First-principles data

[DFT-r2SCAN] orthorhombic tin tungsten oxide SnWO4 in Pnna, no. 52, temperature: 900, carriers: electrons, doping: 19: n-type power factor anisotropy at 900 K (AMSET, best-axis peak over worst-axis value at the same doping) = 48.2, peak n-type ZT at 900 K with an assumed lattice thermal conductivity = 0.24, conduction-band deformation potential = 3.9 eV, electronic relative permittivity ε_el provided to AMSET = 6.4, ħω_po = 54 meV, input longitudinal modulus for the AMSET calculation = 140 GPa